At the r2SCAN+rVV10 level, the nickel chromium selenide NiCr2Se4 [C2/m, monoclinic] shows an atomic volume of 18.4 A^3/atom.
At the DFT-r2SCAN level, intermetallic La2Pd4Sn3Bi [P-4m2, tetragonal] shows a shortest Pd–Sn distance of 2.61 Å, a shortest Pd–Bi distance of 2.75 Å and a shortest La–Pd distance of 3.45 Å.
At the DFT-r2SCAN level, the barium palladium silicide BaPd3Si2 [C2/m, monoclinic] shows a DOS at the Fermi level of 0.43 per eV per atom.
According to PBE0, Ga substituting for Mg in magnesium oxide MgO has a metastable E(+/0) - E_VBM of 6.30 eV and a metastable E(0/-) - E_VBM of 5.83 eV.